First-principles data

When Mn2NiRh5B2 (P4/mbm) is calculated with DFT-r2SCAN, the mean Bader basin volume V_Bader of Mn is 10.7 Å³, the mean Bader basin volume V_Bader of Ni is 10.8 Å³, the mean Bader basin volume V_Bader of Rh is 15.4 Å³ and the mean Bader basin volume V_Bader of B is 6.6 Å³. We ran optB86b-vdW on ordered Sn₀.₆Si₀.₃Ge₀.₁ (Imm2) and found that its density of electronic states g(E) within roughly 0.4 eV on either side of the Fermi level is 0.126 states/eV per atom. When Pt₃Ge₂ (Cmcm) is calculated with DFT-r2SCAN, the K0 is 188 GPa. We ran DFT-r2SCAN on Mn₂Pd₈P (Immm) and found that its density of states at the Fermi energy is 0.32 per eV per atom. We ran revTPSS on Mg₃HfCu₈ (P3m1) and found that its magnetic moment per atom is 0.00 Bohr magnetons per atom. We ran r²SCAN+rVV10 on Ga(NO₂)(NO₃)₄(1 0 0) surface (I4̄) and found that its surface formation energy is 0.18 J/m2. When ZrCo2 (Fd-3m) is calculated with optPBE-vdW, the calculated energy band gap is 0.00 eV. We ran DFT-r2SCAN on CrNb2N3 (P-62m) and found that its maximum on-site magnetic moment is 1.71 μ_B, its magnetisation μ0M is 0.00 T, its abs((N_↑ − N_↓)/(N_↑ + N_↓)) at EF is 0.00 % and its min(E_non-FM) − EFM is -57 meV per magnetic atom. We ran DFT-r2SCAN on Hf3CuAl3Ge2 (P-62m) and found that its K0 is 136 GPa. When tetragonal Sr₃Ti₂O₇(001) with a hexagonal Tm(101̄0) overlayer is calculated with r²SCAN+rVV10, the d_min (film–substrate) is 2.09 Å and the dipole-induced potential shift at the interface is 2.25 eV. When ordered InSb₀.₇₅P₀.₂₅ (Pmm2) is calculated with r²SCAN+rVV10, the K0 is 50 GPa. When C20H32Cl9In3P4 (P1) is calculated with r²SCAN+rVV10, the electron effective mass mn* (density of states) is 4.5 m0, the CB effective density of states at 300 K is 2.4e+20 per cm³, the ΔE to next CB is 0.12 eV, the valence-band hole effective mass is 4.2 m0, the hole DOS effective mass is 3.9 m0 and the VB effective density of states at 300 K is 2e+20 per cm³.